With PBEsol, we obtain for BaPdAg$_2$Ga$_4$ (space group R-3m) a cell volume V (hexagonal axes) of 482.9 Å³ and a number of atoms in the cell of 24.
Calculations on Sn$_3$P$_2$ (space group Pn-3m) with MACE-MPA-0 (machine-learned potential) yield a unit cell volume of 283.0 Å³ and a number of formula units Z of 2.
Calculations on AlSbO$_4$ (space group I-4) with PBEsol yield a unit cell volume of 229.5 Å³ and a number of atoms in the cell of 12.
Calculations on Hg2Cd2S3Te (space group P4mm) with TPSS yield a cell volume of 195.0 Å³ and a number of atoms in the cell of 8.